Calculated properties

r2SCAN+rVV10 gives Li₂Ge₂S₅ (#25) a unit cell volume (18 atoms) of 375.8 Å³.
HSE06 hybrid DFT gives ordered Sc₃Si₀.₅Ge₀.₅C (#225) a unit cell volume (40 atoms) of 690.0 Å³.
ωB97X predicts that double perovskite Sr₂AlTaO₆ has a volume of the conventional unit cell of 479.1 Å³ and a number of atoms in the cell of 40.
r2SCAN meta-GGA predicts that CuNb₂Sb₃ (#115) has a unit cell volume (6 atoms) of 119.0 Å³ and a volume per atom of 19.83 Å³.
r2SCAN meta-GGA gives Mg2Sc2Zr6C3N7 (P-3m1) a unit-cell volume of 250.4 Å³, a number of formula units Z of 1 and a volume per atom of 12.52 Å³.
DFT (PBE) gives In₃AlP₂N₂ (#38) a unit cell volume of 308.0 Å³, a number of formula units Z of 2 and a volume per atom of 19.25 Å³.
DFT-LDA predicts that Ge₆SSe₃Te₂ (#12) has a unit cell volume of 530.1 Å³, a number of formula units Z of 2 and a volume per atom of 22.09 Å³.
r2SCAN meta-GGA gives CaTa2O6 (P2/c) a cell volume V of 234.2 Å³ and a number of formula units Z of 2.
SevenNet-l3i5 (machine-learned potential) gives PbSi₁₁ (#156) a unit cell volume of 266.9 Å³ and a number of atoms in the cell of 12.
r2SCAN meta-GGA predicts that CrNi2Ga2 (P4/nmm) has a unit cell volume of 244.2 Å³ and a number of atoms in the cell of 20.
r2SCAN meta-GGA gives CdVPd₂ (#123) a unit cell volume of 61.46 Å³ and a number of atoms in the cell of 4.
MS-PBEl gives Pd₂Ag₂Al (#139) a unit cell volume of 154.4 Å³, a number of atoms in the cell of 10 and a volume per atom of 15.44 Å³.